NaGeSbO$_{5}$ [C2/c] by r2SCAN → electron Frohlich coupling 1.91, electron polaron binding 117 meV, electron polaron mass 0.54 m_e, hole Frohlich coupling 5.29, hole polaron binding 342 meV, mean longitudinal polar phonon 60 meV
BaSr$_{2}$ZnSi$_{2}$O$_{8}$ [P-3m1] by HSE06 (remark: without LO-TO splitting) → highest zone-center phonon frequency 1022 cm⁻¹